Simulation summary

When orthorhombic Na1 Te3 (space group No. 63) is calculated with r2SCAN+rVV10, the width of the clear window above the lowest plasmon is 0.43 eV, the width of the hyperbolic range of photon energy is 3.64 eV, the chroma C* is 0.00, the lightness L* is 86, the redness a* is 0.00 and the yellowness b* is 0.00.
We ran r2SCAN on monoclinic C1 I1 Y1 (space group No. 12) and found that its width of the clear window above the lowest plasmon is 0.33 eV, its width of the hyperbolic range of photon energy is 1.81 eV, its chroma C* is 16, its lightness L* is 55, its redness a* is 15 and its yellowness b* is 4.
We ran r2SCAN on Mg3Cu2Sn3 (space group P3m1) and found that its width of the clear window above the lowest plasmon is 0.00 eV, its width of the hyperbolic range of photon energy is 0.00 eV, its chroma C* is 37, its lightness L* is 71, its redness a* is 37 and its yellowness b* is -4.
We ran r2SCAN+rVV10 on tetragonal Cu1 Rb1 Te2 (space group No. 129) and found that its width of the clear window above the lowest plasmon is 0.44 eV, its width of the hyperbolic range of photon energy is 1.91 eV, its chroma C* is 32, its lightness L* is 73, its redness a* is -7 and its yellowness b* is 31.